hexagonal Ir3Co (P-6m2) by r²SCAN -> reflectance at 450 nm 67 %, reflectance at 550 nm 69 %, reflectance at 633 nm 70 %, reflectance at 650 nm 71 %
ScTiCu4ZnAl (P4/mmm) by r²SCAN -> reflectance at 450 nm 38 %, reflectance at 550 nm 40 %, reflectance at 633 nm 48 %, reflectance at 650 nm 50 %
monoclinic Zn2IrLa2 (C2/m) by r²SCAN -> reflectance at 450 nm 47 %, reflectance at 550 nm 46 %, reflectance at 633 nm 59 %, reflectance at 650 nm 60 %
tetragonal EuLi4N2 (I4_1/amd) by r²SCAN -> reflectance at 450 nm 22 %, reflectance at 550 nm 17 %, reflectance at 633 nm 19 %, reflectance at 650 nm 18 %